Simulation summary

Calculations on the SrCaZn(201) surface [Pnma, No. 62] with r2SCAN yield a work function φ of 2.7 eV.
With PBEsol+SOC, we obtain for the Ir$_{2}$CoZn(100) surface [I$\bar{4}$m2, No. 119] (3.7 Å film) a work function φ of 4.3 eV.